Computed values

We ran r2SCAN+rVV10 on HfC2O5 [P-1] and found that its volume is 12.6 Å³/atom.
When K2AgClF6 [P-1] is calculated with HSE06 hybrid DFT, the calculated band gap is 2.54 eV.
We ran r2SCAN meta-GGA on MnCoNiAl [F-43m] and found that its reflectance (450 nm) is 45 %, its reflectance (550 nm) is 51 %, its reflectance (633 nm) is 50 % and its reflectance (650 nm) is 49 %.
When Ba3Se2S [C2/c] is calculated with r2SCAN+rVV10, the highest phonon frequency is 221 cm-1, the highest longitudinal phonon frequency at gamma is 221 cm-1, the mean phonon frequency is 109 cm-1, the Debye temperature of the mean phonon frequency is 209 K, the widest phonon gap is 0 cm-1 and the zero point energy is 20.3 meV/atom.
We ran r2SCAN with HSE06 band edges on the largely disordered Sc3Ru–a-Al2O3 interface (remark: a learned potential made the glass; doubtful) and found that its hole barrier is 5.02 eV.
We ran r2SCAN meta-GGA on Ni21Zn2B20 [I4/mmm] and found that its elastic constant (C11) is 415 GPa, its elastic constant (C12) is 180 GPa, its elastic constant (C13) is 174 GPa, its elastic constant (C33) is 409 GPa, its elastic constant (C44) is 87.5 GPa and its elastic constant (C66) is 104 GPa.
When the α-CaF2(111)/hexagonal CuI(11-20) interface is calculated with r2SCAN+rVV10 with HSE06 band edges, the valence offset (film less substrate) is -4.85 eV and the conduction offset (film less substrate) is 2.05 eV.
When LaRu2B2(001) [Fddd] (top layer Ru, then LaB2) is calculated with r2SCAN meta-GGA, the work function is 3.34 eV.
When p-type carriers in C2H2N8O3Pb [C2/c] is calculated with r2SCAN + spin-orbit coupling, the Seebeck coefficient at 900 K (doping 1e+18 per cm³) is 797 μV/K, the Seebeck coefficient at 900 K (doping 1e+19 per cm³) is 599 μV/K, the Seebeck coefficient at 900 K (doping 1e+20 per cm³) is 400 μV/K and the Seebeck coefficient at 900 K (doping 1e+21 per cm³) is 200 μV/K.
When CTe2 [P42/mnm] (at 2 GPa) is calculated with HSE06 hybrid DFT, the calculated smallest direct gap is 1.590 eV.
We ran r2SCAN meta-GGA on HfZrRhPd [F-43m] and found that its states at the Fermi level is 0.83 per eV per atom.
When C6H13InO3 [P1] is calculated with r2SCAN+rVV10, the electron mass (at 10° from [110]) is 1.9 m_e, the electron mass (at 5° from the normal to the ab plane) is 2.4 m_e and the electron mass (at 5° from [1−10]) is 5.6 m_e.